DFT results

- gunningite (ZnSO4·H2O), n-type carriers: r2SCAN with spin–orbit coupling thermoelectric power at 900 K and a carrier density of 1e+18 cm⁻³ -548 μV K⁻¹, thermoelectric power at 900 K and a carrier density of 1e+19 cm⁻³ -351 μV K⁻¹, thermoelectric power at 900 K and a carrier density of 1e+20 cm⁻³ -167 μV K⁻¹
- lanthanum orthotellurate (space group P212121), temp. 600 K: r2SCAN meta-GGA median mean free path of heat-carrying phonons 20 nm, median heat-carrier speed 2.5 km/s, κ-weighted median phonon relaxation time 7.2 ps
- ThAgAsO (space group P4/nmm): HSE06 hybrid DFT calculated minimum direct band gap 0.69 eV, bandgap calculated with spin–orbit coupling (SOC) 0.22 eV, calculated SOC-corrected minimum direct gap 0.51 eV
- YPdCuGe2 (space group I-4m2): r2SCAN meta-GGA mean Bader atomic volume of yttrium 15.9 Å³, mean Bader atomic volume of palladium 19.4 Å³, mean Bader atomic volume of copper 14.0 Å³, mean Bader atomic volume of germanium 19.0 Å³
- Sc2WNi9 (space group P4/mmm): r2SCAN meta-GGA (remark: metallic, and in good metals electrons carry most of the heat) Pugh ratio (K/G) 2.05, longitudinal sound velocity 5.83 km/s, transverse elastic wave velocity vt 3.17 km/s, mean acoustic wave velocity 3.54 km/s, θ_Debye 458 K, lower limit of lattice thermal conductivity 1.3 W m-1 K-1
- MgLa3O (space group Pm-3m): MACE-MPA-0 (machine-learned potential) atomic volume 26.5 Å³/atom
- Ba2AuScO4 (space group P4/mmm): DD-r2SCANH with spin-orbit coupling calculated electronic band gap 3.61 eV
- CsMgInCl6 (space group P312): r2SCAN+rVV10 mean Bader charge on cesium atoms 0.90 e, mean Bader charge on magnesium atoms 1.74 e, mean Bader charge on indium atoms 1.76 e, mean Bader charge on chlorine atoms -0.73 e
- In5Cl4F3 (space group C2/m): r2SCAN+rVV10 mean Bader atomic volume of indium 25.9 Å³, mean Bader atomic volume of chlorine 31.3 Å³, mean Bader atomic volume of fluorine 14.9 Å³
- LuCu6O8 (space group I4/mmm): r2SCAN meta-GGA cell parameter a 6.487 Å, lattice constant c 9.173 Å
- CN (space group Pnnm), uniaxial [010] strain of +0.5%: B3LYP atomic volume 6.2 Å³/atom
- Li5Pd6Ge (space group Cmmm): r2SCAN meta-GGA Im ε_inter at ħω = 0.5 eV 68, Im ε_inter at ħω = 0.75 eV 53, Im ε_inter at ħω = 1 eV 43, Im ε_inter at ħω = 1.25 eV 33, Im ε_inter at ħω = 1.5 eV 23, Im ε_inter at ħω = 2 eV 15
- CuGa2Se3Br (space group Cm): r2SCAN+rVV10 electron effective mass along [010] 0.16 m_e, conduction-band effective mass at 15° from the c axis 0.23 m_e, electron effective mass m* along a direction tilted 15° from the reciprocal axis a* 0.27 m_e
- DyFe2PaO8 (space group I-4m2): r2SCAN+U in-plane (ab) hole effective mass 1.1 m_e, mh* along c 4.9 m_e
- KOH·H2O (space group P21/c): r2SCAN meta-GGA bulk modulus K 28 GPa
- Ru2I3Br3 (space group Pm): r2SCAN+rVV10 N_4d(EF) of Ru in states/(eV·Ru atom) 0.37, N_5p(EF) of I in states/(eV·I atom) 0.14, N_4p(EF) of Br in states/(eV·Br atom) 0.077
- β-silicon nitride, H-H pair (H_i–H_i): HSE06 hybrid DFT net spin magnetic moment ms at defect charge +2 0 μB, net spin magnetic moment ms at defect charge 0 0 μB, net spin magnetic moment ms at defect charge -2 0 μB
- Ba5Ga5Sn (space group P-6m2): r2SCAN meta-GGA shear modulus G 19.5 GPa, Young modulus 48.3 GPa, negative ratio of transverse to axial strain 0.24, D_calc 5.55 g cm⁻³, hydrostatic bulk modulus 30.1 GPa, AU 0.21
- Pt2Si(112)–AgMg(110) interface: r2SCAN+rVV10 (remark: this method failed its lab check) interface separation energy 2.71 J/m^2, work of adhesion (limited to the metal's work of cohesion) 2.18 J/m^2, θc 0 °
- In3Zr9N10 (space group R-3m): r2SCAN meta-GGA D_calc 7.00 g cm⁻³, formation energy with respect to competing phases 33 meV per atom, cohesive energy 6.44 eV per atom, total DOS at the Fermi energy 0.20 per eV per atom
- BaCu8P4 (space group P-1), Au substituting for Cu (11-fold site), 1 in 16: r2SCAN meta-GGA density of electronic states g(E) within roughly 0.4 eV on either side of the Fermi level 0.312 states/eV per atom
- MgFeNi2C (space group P4/mmm): MACE-MPA-0 (machine-learned potential) atomic volume 11.1 Å³/atom
- RbZn2(SeO3)2(OH) (space group P-1): r2SCAN meta-GGA calculated minimum direct band gap 4.84 eV
- Sr2RhPdZn (space group Imm2): r2SCAN meta-GGA bulk modulus K 60 GPa
- Fm-3m Pt(111) on P63mc ZnS(0001)A [4H polytype]: r2SCAN+rVV10 minimum interfacial distance 2.20 Å, interface dipole -0.04 eV
- Sn4PtS5Se5 (space group Cm), sheet, 1 layer: r2SCAN+D3(BJ) cleavage energy 0.28 J/m^2
- Sc4PdPt5 (space group C2/m): r2SCAN meta-GGA mean Bader charge on scandium atoms 1.69 e, mean Bader charge on palladium atoms -0.40 e, mean Bader charge on platinum atoms -1.27 e
- La3(BO3)S3 (space group P-1), at 300 K: r2SCAN meta-GGA lattice heat conductivity 2.8 W m-1 K-1, lattice contribution to thermal conductivity in the isotopically pure limit 2.8 W m-1 K-1, κL at 100 nm grain size 1.9 W m-1 K-1, lattice heat diffusivity 1.6 mm²/s, CV 1.74 MJ/(m³ K), anharmonic phonon linewidth as a percentage of phonon frequency (weighted by heat capacity) 2.2
- ZrTi2Fe (space group P4/mmm): r2SCAN with spin–orbit coupling MAE per unit volume -0.33 MJ/m³, magnetocrystalline anisotropy energy -0.14 meV per magnetic atom
- IGZO (space group R3m), under biaxial strain of +2% in the (0001) plane: r2SCAN meta-GGA cell parameter a 3.386 Å, lattice constant c 25.31 Å, D_calc 6.224 g cm⁻³, mean nearest-neighbour distance 1.990 Å, min. O–1NN distance 1.933 Å, maximum distance from O to its first-shell neighbors 2.217 Å [experimental value: InGaZnO4 (amorphous): density 5.9 g/cm³ (film, X-ray reflectivity)]
- Li2TlAlTe4 (space group I-4): HSE06 hybrid DFT calculated electronic band gap 1.68 eV
- Ag2ZnIn2S5 (space group Cm): r2SCAN with spin–orbit coupling (remark: The undoped crystal's own electrons and holes change the coefficient by 10 μV/K or more up to 10¹⁸ per cm³ at 600 K and up to 10¹⁹ at 900 K, and the second set's often at heavier doping and lower temperature too. Those values, of which some even have their sign reversed, hang on the gap, and on giving electrons and holes the same relaxation time. r2SCAN usually makes a gap too narrow. HSE06 gives these bands a gap of 1.25 eV) undoped electrical conductivity over relaxation time along the best-conducting direction at 600 K 0.019 ×10¹⁸ per Ω m s, undoped electrical conductivity over relaxation time along the best-conducting direction at 900 K 0.22 ×10¹⁸ per Ω m s, undoped σ/τ along the second-best conducting axis at 600 K 0.013 ×10¹⁸ per Ω m s, undoped σ/τ along the second-best conducting axis at 900 K 0.14 ×10¹⁸ per Ω m s, undoped σ/τ along the least conducting axis at 600 K 0.012 ×10¹⁸ per Ω m s, undoped σ/τ along the least conducting axis at 900 K 0.13 ×10¹⁸ per Ω m s